Calculated properties

Q: What does optB88-vdW give for rhombohedral Hf2NSe (#160)?
A: The ΔE_f is -1.43 eV/atom.

Task: estimate the r2SCAN with HSE06 band edges result for a substitutional manganese impurity at the zinc site in cubic spinel ZnIn2O4 (remark: further charges may be stable; Its formation energy is below zero at every Fermi level, so either the crystal takes up this defect in bulk, or a competing phase that would limit it isn't listed).
Answer: zero-phonon line energy E_ZPL for capture of a hole by the defect with charge 0 1.58 eV

Q: What does r2SCAN+rVV10 give for orthorhombic Ba2MnInTe5 (#36)?
A: The ΔE_f is -1.15 eV/atom.

Q: What does r2SCAN with spin–orbit coupling give for p-type carriers in triclinic SnS (#2) (remark: The undoped crystal's own electrons and holes change the coefficient by 10 μV/K or more up to 10¹⁸ per cm³ at 900 K, and the second set's often at heavier doping and lower temperature too. Those values hang on the gap, and on giving electrons and holes the same relaxation time. r2SCAN usually makes a gap too narrow. HSE06 gives these bands a gap of 0.99 eV)?
A: The (S²σ/τ)_max at room temperature is 7.2 ×10¹⁰ W/(m K² s), the (S²σ/τ)_max at T = 600 K is 20 ×10¹⁰ W/(m K² s) and the (S²σ/τ)_max at T = 900 K is 33 ×10¹⁰ W/(m K² s).

Q: What does r2SCAN meta-GGA give for TaVW2 (F-43m)?
A: The G is 69.1 GPa, the Young modulus is 190 GPa, the Poisson's ratio is 0.38, the mass per unit volume is 15.9 g cm⁻³, the modulus of hydrostatic compression is 256 GPa and the elastic anisotropy index Aᵁ is 0.33.

Q: What does r2SCAN meta-GGA give for tetragonal Hf2MoIr (#123)?
A: The mean Bader basin volume V_Bader of Hf is 13.4 Å3, the mean Bader basin volume V_Bader of Mo is 20.6 Å3 and the mean Bader basin volume V_Bader of Ir is 23.2 Å3.

Task: estimate the GGA-PBEsol result for Ba2SrY4O9 (R3) (remark: doubtful).
Answer: harmonic mean of the directional hole effective masses 2.450 m₀

Task: estimate the HSE06 hybrid DFT result for monoclinic HfBr4 (#13).
Answer: theoretical minimum vertical gap between the valence and conduction bands 4.22 eV, bandgap calculated with spin–orbit coupling (SOC) 4.06 eV and theoretical spin-orbit-corrected direct band-gap energy 4.15 eV

Q: What does r2SCAN meta-GGA give for tetragonal ThIr2Ge2 (#129)?
A: The theoretical bandgap energy is 0.00 eV.

Task: estimate the r2SCAN meta-GGA result for hexagonal K3Ta3Si2O13 (#189).
Answer: bulk modulus K 117 GPa

Q: What does GGA-PBEsol give for rhombohedral GeSi8C (#160) (at 16 GPa) (remark: without LO-TO splitting)?
A: The top zone-centre optical mode is 781 1/cm.

Q: What does r2SCAN+U give for triclinic CrSiF6 (#2)?
A: The Curie temp. is 2.0 K, the mean-field estimate of the ordering temperature is 2.5 K, the Weiss temperature θ_W is 2.5 K, the magnon energy bandwidth is 0.58 meV, the spin-wave stiffness is 1.4 meV Å² and the exchange stiffness coefficient is 0.02 pJ/m.